| Formula | Symmetry | Case | Theory | Result |
|---|---|---|---|---|
| double perovskite La2MgIrO6 | - | (010) slab, terminated by a half-occupied layer of O over a half-occupied layer of O, La, O, MgIr, O, La and 2 O | r²SCAN | moment within spheres of topmost atoms (Ir) 0.66 μB |
| ZnMnScS4 | Imma | (011) slab, terminated by a half-occupied layer of Mn over Zn | r²SCAN | moment within spheres of topmost atoms (Mn) 4.09 μB |
| Cr7(PO4)6 | P-1 | (010) surface, ending in O (out of CrO3) over CrO2 (out of CrO3) and P | r2SCAN+U | moment within spheres of topmost atoms (Cr) 2.29 μB |
| TiVO4 | C2/m | (001) slab, terminated by O over O and Ti | r2SCAN+U | moment within spheres of topmost atoms (V) 0.72 μB |
| Ba2W3O10 | C2/m | (001) surface, ending in half a plane of O over WO2 | r2SCAN+U | moment within spheres of topmost atoms (W) 0.00 μB |
| RbW3Cl9 | P-3 | (0001) slab, terminated by Rb over 6 Cl | r2SCAN+U | moment within spheres of topmost atoms (W) 1.56 μB |
| Mg3VO4 | P2/c | (10-1) slab, terminated by Mg3VO4 over Mg3VO4 | r2SCAN+U | moment within spheres of topmost atoms (V) 2.22 μB |
| Y2IrO6 | P21/c | (010) surface, ending in O over O and Y | r²SCAN | moment within spheres of topmost atoms (Ir) 1.02 μB |
| LaMnSiN | P4/nmm | (100) slab, terminated by LaMnSiN over LaMnSiN | r²SCAN | moment within spheres of topmost atoms (Mn) 3.54 μB |
| PuSn2 | I41/amd | (001) surface, ending in Sn over Pu | r²SCAN | moment within spheres of topmost atoms (Pu) 5.24 μB |
| olivine FePO4 | Pnma | (010) surface, ending in O over FePO2 | r2SCAN+U | moment within spheres of topmost atoms (Fe) 3.88 μB |
| delafossite EuCuO2 | - | (01-12) slab, terminated by O over EuCu | r²SCAN | moment within spheres of topmost atoms (Eu) 6.08 μB |
| ZrCuSiAs-type LaMnAsO | P4/nmm | (101) slab, terminated by La over MnO | r²SCAN | moment within spheres of topmost atoms (Mn) 4.04 μB |
| Fe4Ir | I4/m | (110) slab, terminated by Fe over Fe and Ir | r²SCAN | moment within spheres of topmost atoms (Fe) 3.26 μB; moment within spheres of topmost atoms (Ir) 0.81 μB |
| Mn5Fe3 | Cmmm | (221) slab, terminated by Mn5Fe3 over Mn5Fe3 | r²SCAN | moment within spheres of topmost atoms (Fe) 2.75 μB |
| perovskite potassium trifluoronickelate | - | (110) slab, terminated by a half-occupied layer of F over KNiF | r2SCAN+U | moment within spheres of topmost atoms (Ni) 1.68 μB |
| pyrite-type MnSe2 | Pa-3 | (100) surface, ending in Se over Mn | r²SCAN | moment within spheres of topmost atoms (Mn) 4.30 μB |
| Co13Ir2 | P-1 | (11-2) slab, terminated by Co13Ir2 over Co13Ir2 | r²SCAN | moment within spheres of topmost atoms (Co) 2.05 μB; moment within spheres of topmost atoms (Ir) 0.74 μB |
| PuIr2Si2 | P4/nmm | (101) slab, terminated by a half-occupied layer of Pu over IrSi | r²SCAN | moment within spheres of topmost atoms (Pu) 4.97 μB |
| La2CoGa6 | Fm-3m | (110) slab, terminated by 2 Ga over La2CoGa2 | r²SCAN | moment within spheres of topmost atoms (Co) 1.64 μB |
| MnIr4 | I4/m | (101) slab, terminated by a half-occupied layer of Mn over Ir | r²SCAN | moment within spheres of topmost atoms (Mn) 4.09 μB |
| BaCu2Ge2O7 | Pnma | (001) slab, terminated by 2 O over 2 Cu | r²SCAN | moment within spheres of topmost atoms (Cu) 0.50 μB |